Simulation summary

PBEsol predicts that monoclinic Pd2Co2Ni2Si2Ge [Pm] has a cell volume of 108.8 Å³ and a number of formula units Z of 1.

r²SCAN gives cubic MgPdCuSn [F-43m] a cell volume of 261.0 Å³ and a number of formula units Z of 4.

r²SCAN predicts that Al3PAs2 [P3m1] has a cell volume of 132.2 Å³ and a number of atoms in the cell of 6.

r²SCAN predicts that cubic Cu2O [Pn-3m] has a cell volume (Z = 2) of 77.19 Å³ and a volume per atom of 12.86 Å³.

r²SCAN predicts that cubic Laves phase GdRh2 has a cell volume (24 atoms) of 425.8 Å³ and a volume per atom of 17.74 Å³.

PBEsol predicts that K2BiPb3 [R-3m] has a cell volume (hexagonal axes, Z = 3) of 621.4 Å³.

r²SCAN gives BaCo4Se4 [I4/m] a cell volume of 364.5 Å³ and a number of formula units Z of 2.

PET-OMat-S+D3(BJ) (machine-learned potential) gives orthorhombic RhAsS [Pca21] a cell volume (12 atoms) of 192.2 Å³ and a volume per atom of 16.01 Å³.

r²SCAN predicts that orthorhombic NiAu2CuSn2 [Immm] has a cell volume of 211.3 Å³, a number of atoms in the cell of 12 and a volume per atom of 17.61 Å³.

r²SCAN gives geikielite (MgTiO3) a cell volume (hexagonal axes, 30 atoms) of 306.8 Å³.

LDA predicts that rhombohedral Sb2Se2Te [R3m] has a cell volume (hexagonal axes) of 416.4 Å³ and a number of atoms in the cell of 15.

SG4 gives KTe [Pbam] a cell volume (8 atoms) of 273.8 Å³ and a volume per atom of 34.22 Å³.

PBEsol predicts that tetragonal Co2Ni3Si10 [I4/mmm] has a cell volume (Z = 2) of 380.8 Å³.

PBEsol predicts that rhombohedral Zr2PdN [R3m] has a cell volume (hexagonal axes, Z = 3) of 183.2 Å³.

MACE-MPA-0 (machine-learned potential) predicts that KGaH [R-3m] has a cell volume (hexagonal axes) of 392.2 Å³ and a number of atoms in the cell of 18.

PBEsol predicts that rhombohedral Ba2SrMn2O8 [R-3m] has a cell volume (hexagonal axes) of 572.7 Å³ and a number of formula units Z of 3.